Crystal, Space group, System, Functional, Cleavage energy [J/m²]
SnBiSbTe4, R3m, "sheet, 2 layers", rev-vdW-DF2, 0.36
alpha-GeSe, Pnma, "sheet, 4 layers", DFT-LDA, 0.47
BiAsN2F2, "C2/c, No. 15", "sheet, number of layers: 2", PBE+D3(BJ), 0.33
InGaSe2 (indium gallium selenide), "R3m, No. 160", "sheet, number of layers: 2", PBE+D3(BJ), 0.31
YMoSe3, P3m1, "sheet, 1 layer", DFT-LDA, 0.33
PtSnS2Se2, "P2/m, No. 10", "sheet, 1-layer", PET-OMat-S+D3(BJ) (machine-learned potential), 0.43
rhombohedral dibismuth triselenide, -, "sheet, number of layers: 2", MACE-MPA-0+D3(BJ) (machine-learned potential), 0.37
CrVO2Cl2, "Pmm2, No. 25", "sheet, number of layers: 2", rev-vdW-DF2, 0.22
Hf3SeS5, "P31m, No. 157", "sheet, 1-layer", PET-OMAD-S+D3(BJ) (machine-learned potential), 0.65
1T-platinum(IV) selenide, "P-3m1, No. 164", "sheet, number of layers: 4", PBE+D3(BJ), 0.73
Al2SeS, "P63mc, No. 186", "sheet, number of layers: 3", PET-OMAD-S+D3(BJ) (machine-learned potential), 0.44
GeS2, P42/nmc, "sheet, 1 layer", PET-OMAD-S+D3(BJ) (machine-learned potential), 0.46